[B3LYP] Ba13LaAcSn13O42 in P1: calculated band gap = 3.1 eV
[r2SCAN] Zr4Zn3Al in P4/mmm, no. 123: calculated band gap = 0.0 eV
[HSE06] Li2PtO2 in Immm: calculated band gap = 3.5 eV
[r2SCAN] BaHf(PO4)2 in C2/m, no. 12: calculated band gap = 5.6 eV